Simulation summary

Calculations on tetragonal Ca2 Ga1 Pd3 Si4 [P4̄m2, no. 115] with r2SCAN meta-GGA yield a bulk modulus K of 107 GPa.
Calculations on BaAuGe3 [I4mm] with PBEsol + SOC yield an Eliashberg coupling constant λ of 0.36, a partial λ of the lowest three phonon branches relative to λ_tot of 23 %, a SC transition temperature (Tc) of 0.00 K, an anisotropic superconducting transition temperature of 0.10 K, an electronic heat capacity coefficient renormalised by electron-phonon coupling of 4.0 mJ/(K² mol of formula units) and a spin-summed Fermi-level DOS of 0.25 per eV per atom.
Calculations on rhombohedral Hf1 Ni15 O56 Y16 [R3̄m, no. 166] with r²SCAN+U yield a ΔEf of -2.32 eV atom⁻¹.
Calculations on the point defect V_{Al} in rhombohedral Al6 Ge5 [R3̄c, no. 167] with r²SCAN with HSE06 band edges yield a zero-phonon energy for hole capture at a centre of charge -2 of 0.42 eV, a relaxation energy for hole capture in charge state -2 of 0.20 eV, an average phonon energy for hole capture in charge state -2 of 16 meV, a lower limit of the Huang-Rhys parameter for hole capture at q = -2 of 12.2 and a classical activation barrier to radiationless hole capture at a centre of charge -2 of 0.06 eV.
Calculations on ZnS (110) (F4̄3m)/MgPdF₆ (011̄2) (R3̄) with r²SCAN+rVV10 with HSE06 band edges yield a valence-band offset (ZnS minus MgPdF₆) of 3.06 eV and a conduction-band offset (ZnS minus MgPdF₆) of 2.23 eV.
With r²SCAN with HSE06 band edges, we obtain for the point defect Seᵢ in wurtzite beryllium selenide (under the most favorable growth conditions for the defect) (remark: further charges may be stable) an E_f(q = +2, EF = E_VBM) of 3.22 eV, an E_f(q = +1, EF = E_VBM) of 3.49 eV, an E_f(q = 0, EF = E_VBM) of 4.05 eV and an E_f(q = -2, EF = E_VBM) of 9.97 eV.
Calculations on K2ZnTe2 [Ibam] with r²SCAN+rVV10 yield a C11 of 34.7 GPa, a C12 of 13.5 GPa, a C13 of 12.2 GPa, a C22 of 41.8 GPa, a C23 of 7.7 GPa and a C33 of 44.2 GPa.
Calculations on tetragonal Cu1 O6 Pt1 Ta1 [P4₂nm, no. 102] with r²SCAN+U yield a DOS(EF) of 0.27 per eV per atom.
Calculations on monoclinic F3 N2 P1 Sr6 [C2/m, no. 12] with r2SCAN meta-GGA yield a C46 of -15.2 GPa.
Calculations on monoclinic Al1 La2 Ru1 [Cm, no. 8] with r2SCAN meta-GGA yield an EFG tensor eigenvalue Vzz for Ru of -15.1 ×10²¹ V/m², a Ru-site field-gradient asymmetry parameter of 0.45, a Ru quadrupolar coupling magnitude of 168 MHz, a highest pure quadrupole resonance frequency of ruthenium of 48.7 MHz, an EFG tensor eigenvalue Vzz for Al of -3.38 ×10²¹ V/m² and an Al-site field-gradient asymmetry parameter of 0.83.
With HSE06 hybrid DFT, we obtain for the point defect Cuᵢ in rutile stannic oxide a zero-phonon energy for hole capture at a centre of charge +1 of 2.26 eV, a relaxation energy for hole capture in charge state +1 of 1.10 eV, an average phonon energy for hole capture in charge state +1 of 58 meV, a lower limit of the Huang-Rhys parameter for hole capture at q = +1 of 18.9, a classical activation barrier to radiationless hole capture at a centre of charge +1 of 0.30 eV and a luminescence peak if a centre of charge +1 captures a hole radiatively of 1.16 eV.
Calculations on the point defect V_{Ag} in tetragonal Ag2 B1 Ga1 S4 [I4̄, no. 82] (2c site (0, 0.5, 0.25), most favorable growth conditions for this defect) with r²SCAN with HSE06 band edges yield an E_f(q = 0, EF = E_VBM) of 1.12 eV and an E_f(q = -1, EF = E_VBM) of 1.26 eV.
Calculations on a statistically disordered mixed crystal of Sr₂V₀.₄₆₇Co₀.₅₃₃O₄ [I4/mmm, no. 139] with r²SCAN+U (remark: One of its two starts of the spins gave no result, and may have been far lower, so its energies are only upper limits) yield a mean nearest-neighbor V–O bond distance of 1.89 angstrom and a mean nearest-neighbor Co–O bond distance of 1.99 angstrom.
Calculations on orthorhombic Au3 Ba3 Pd2 [Cmcm, no. 63] with r2SCAN meta-GGA yield a bare plasma frequency ωpl of 2.43 eV, a vF,rms of 4.64 ×10⁵ m/s, a resistivity–mean free path product (ρλ) of 42.0 ×10⁻¹⁶ Ω m², a minimum plasma frequency of 1.93 eV, a ħω_p (max) of 2.74 eV and a best-axis ρλ of 33.3 ×10⁻¹⁶ Ω m².
With r²SCAN+rVV10, we obtain for Ag2TcI6 [R-3] an E(VB) − E(VB−1) in the spin channel of the valence-band maximum of 0.01 eV.
With r2SCAN meta-GGA, we obtain for PrVO4 [I41/amd] a mh* (Fröhlich model) of 6.3 m0 and an electron Fröhlich mass of 1.1 m0.